Computed values

r2SCAN+rVV10 shifted to the HSE06 gap predicts that potassium indium gallium bromide (K₂In₃GaBr₆) (C2/m, no. 12) has a computed offset of the absorption onset above the band gap of 0.03 eV, a lowest photon energy with direct absorption coefficient α_dir ≥ 10 μm⁻¹ of 3.43 eV, an optical absorption coefficient for vertical transitions at a wavelength of 589 nm of 0.00 per μm and an ideal solar conversion efficiency of a 0.5 micron thick PV cell without phonon-assisted absorption of 9.4 %.
DFT (r2SCAN) predicts that rhodium zinc arsenide (Rh₆Zn₅As) (Immm, no. 71) has an E_f of -0.51 eV/atom.
DFT (r2SCAN) predicts that Cu3Au-type Ni₃In has a rigidity modulus of 76.9 GPa, a Young's modulus of 201 GPa, a Poisson's ratio (μ) of 0.31, a ρ_calc of 9.55 g cm⁻³, a K of 173 GPa and an A^U of 1.1.
r2SCAN shifted to the HSE06 gap predicts that thallium barium oxide (Tl₄Ba₃O₉) (R3, no. 146) has a computed offset of the absorption onset above the band gap of 0.77 eV, a lowest photon energy with direct absorption coefficient α_dir ≥ 10 μm⁻¹ of 2.28 eV, an optical absorption coefficient for vertical transitions at a wavelength of 589 nm of 7.2 per μm and an ideal solar conversion efficiency of a 0.5 micron thick PV cell without phonon-assisted absorption of 15.1 %.
r2SCAN0 predicts that CsCl-type TlBr (Pm3̄m, no. 221) has a Debye characteristic temperature of 124 K. Experiment gives it a Debye temperature of 114 K (from elastic constants).
DFT (r2SCAN) predicts that intermetallic Hf₂Be₁₇ (R3̄m, no. 166) has a volume-normalized absorption cross section of a small nanosphere in water (400–700 nm) of 14 μm²/μm³ and a volume-normalized absorption cross section of a small nanosphere in water (700–1350 nm) of 5.9 μm²/μm³.
hybrid DFT (HSE06) predicts that Sc on La's site in La2ScAlO6 (P21/c) has a (2+/0) CTL above the VBM of 0.75 eV, a (2+/0) CTL below the CBM of 5.16 eV, a (0/-) CTL above the VBM of 5.34 eV and a (0/-) CTL below the CBM of 0.57 eV.
LAK gives indium fluoride (InF₃) (R3̄c, no. 167) (at the r2SCAN geometry) a computed band gap of 5.23 eV. Experiment gives it a band gap of 8.2 eV.
r2SCAN + spin-orbit coupling gives CB electrons in HgGeSe (P3m1, no. 156) (remark: The undoped crystal's own electrons and holes change the coefficient by 10 μV/K or more up to 10¹⁹ per cm³ at 300 K, up to 10¹⁹ at 600 K and up to 10²⁰ at 900 K, and the second set's often at heavier doping and lower temperature too. Those values hang on the gap, and on giving electrons and holes the same relaxation time. r2SCAN usually makes a gap too narrow. HSE06 gives these bands a gap of 0.20 eV) a maximum power factor divided by relaxation time at 300 K of 10 ×10¹⁰ W/(m K² s), a maximum power factor divided by relaxation time at 600 K of 34 ×10¹⁰ W/(m K² s) and a maximum power factor divided by relaxation time at 900 K of 70 ×10¹⁰ W/(m K² s).
HSE12s gives the (100) surface of PdAu4Ag3 (I4/mmm) (8.1 Å film) a DOS within ~0.2 eV of E_F of 0.224 states/eV per atom.
r2SCAN+rVV10 predicts that strontium calcium telluride (Sr₃CaTe₄) (Cmmm, no. 65) has an average Sr vibrational frequency ω_av of 109 cm^-1, an average Ca vibrational frequency ω_av of 146 cm^-1 and an average Te vibrational frequency ω_av of 90 cm^-1.
r2SCAN+rVV10 predicts that GeVSe₃ (P2₁/m, no. 11) has an electronic DOS at the Fermi energy of 0.084 per eV per atom.
hybrid DFT (HSE06) predicts that the (112̄0) face of manganese indium oxide (MnInO₃) (P6₃cm, no. 185) (Mn₃O₅ termination above O, from the bulk band edges) has a surface ionization potential of 6.23 eV.
DFT (r2SCAN) gives intermetallic CaMg₆Zn₂ (P4/mmm, no. 123) an average Bader volume per Ca atom of 16.2 Å3, an average Bader volume per Mg atom of 17.6 Å3 and an average Bader volume per Zn atom of 40.2 Å3.
DFT (r2SCAN) gives intermetallic CoRh₂ (P3̄m1, no. 164) an unscreened plasma energy of the conduction electrons of 6.65 eV, a lowest bare plasma energy over all polarisations of 3.92 eV, a lowest plasmon frequency of 9.40 eV, a plasmonic figure of merit −ε′/ε″ at 633 nm of 0.96, a solar absorptivity of the opaque material of 20 % and a visible light transmission (VLT) through a 10 nm film of 13 %.
DFT (r2SCAN) predicts that intermetallic V₂Fe₃Pt₃ (Pmmm, no. 47) has a first-neighbor distance r(Fe–Pt) of 2.63 angstrom and a first-neighbor distance r(V–Fe) of 2.63 angstrom.
SCAN predicts that As₂SO₂ (P1, no. 1) (44% unlike-species pairs, P1 ordering) (remark: doubtful: it includes the strain energy of another functional's geometry) has an E_f of -0.90 eV/atom.
DFT (r2SCAN) gives Cu3SiO4 (I-42m) a Cu 3d partial density of states at the Fermi level per eV per Cu atom of 1.26, a Si 3p partial density of states at the Fermi level per eV per Si atom of 0.031 and an O 2p partial density of states at the Fermi level per eV per O atom of 0.25.
HISS predicts that Ra₂ZnSeO₆ (Fm3̄m, no. 225) (keeping the Ra₂ZnTeO₆ lattice) has a lowest zone-center optical phonon frequency (negative if imaginary) of -90.72 cm^-1.
r2SCAN+rVV10 gives francium lanthanum mercury sulfide (FrLaHgS₃) (Cmcm, no. 63) a number of electrons in occupied 5d states per La atom of 1.8, a number of electrons in occupied 4f states per La atom of 0.2, a La 4f-band center vs. VBM (occupied states) of -0.71 eV, a number of electrons in occupied 5d states per Hg atom of 9.9, a Hg 5d-band center vs. VBM (occupied states) of -6.17 eV and a number of electrons in occupied 3p states per S atom of 4.9.
DFT (r2SCAN) predicts that La₂O₂Se (I4/mmm, no. 139) (remark: without LO-TO splitting) has a highest phonon wavenumber at q = 0 (without LO–TO splitting) of 447 cm^-1.
r2SCAN+rVV10 gives 71.8SiO₂·28.2Al₂O₃ glass (remark: a learned potential made the glass) an ion-clamped dielectric constant of 2.40 and a relative permittivity ε_r (static) of 5.37.
r2SCAN+U+rVV10 shifted to the HSE06 gap gives chromium fluoride (CrF₅) (P2₁2₁2₁, no. 19) an index of refraction along a at a wavelength of 589 nm of 1.74, a refractive index for 589 nm light polarised parallel to the b-axis of 1.86 and a refractive index for 589 nm light polarised parallel to the c-axis of 1.77.
DFT (r2SCAN) gives intermetallic Sc₂MgPd₄Al (R3̄m, no. 166) a magnitude of C_Q(Mg) of 0.611 MHz, a max. NQR freq. (Mg) of 0.183 MHz, a principal EFG component V_zz at the Al site of -0.15 ×10²¹ V/m², an aluminum electric field gradient (EFG) asymmetry parameter of 0.00, a magnitude of C_Q(Al) of 0.530 MHz and a max. NQR freq. (Al) of 0.159 MHz.
DFT (r2SCAN) gives strontium palladium germanide (SrPd₄Ge) (C2/m, no. 12) an unscreened plasma energy of the conduction electrons of 3.28 eV, a lowest bare plasma energy over all polarisations of 2.90 eV, a plasmonic figure of merit −ε′/ε″ at 633 nm of 0.29, a solar absorptivity of the opaque material of 41 %, a visible light transmission (VLT) through a 10 nm film of 33 % and a hyperbolic spectral bandwidth Δ(ħω) of 0.00 eV.
hybrid DFT (HSE06) gives scandium indium aluminum oxide (ScIn₂AlO₆) (C2/m, no. 12) a computed band gap of 3.24 eV.
DFT (r2SCAN) predicts that YPdF5 (P-1) has an E(VB) − E(VB−1) of 0.21 eV.
DFT (r2SCAN) gives intermetallic Sc₂NbNi₉ (P4/mmm, no. 123) a real part of the dielectric function at 633 nm of 4.0 and an imaginary permittivity ε″ at 633 nm of 41.
DFT (r2SCAN) predicts that yttrium tin arsenide (Y₁₀Sn₃As₃) (P6̄2m, no. 189) has an intensity reflection coefficient at 450 nm of 42 %, an intensity reflection coefficient at 550 nm of 43 %, an intensity reflection coefficient at 633 nm of 45 % and an intensity reflection coefficient at 650 nm of 45 %.
DFT (r2SCAN) gives strontium titanium nickel arsenide (SrTiNiAs₂) (I4̄m2, no. 119) an E_f of -1.01 eV/atom.
PET-OMat-S (machine-learned potential) predicts that intermetallic Mn₃Pt₂ (P4/mmm, no. 123) (+2% [100] uniaxial strain, lateral dimensions fixed) (remark: not the ground state) has a lowest zone-center optical phonon frequency (negative if imaginary) of 42.05 cm^-1.
hybrid DFT (HSE06) gives the D024 TiPt₃ (0001) surface (15.7 Å thick) a DOS within ~0.2 eV of E_F of 0.374 states/eV per atom.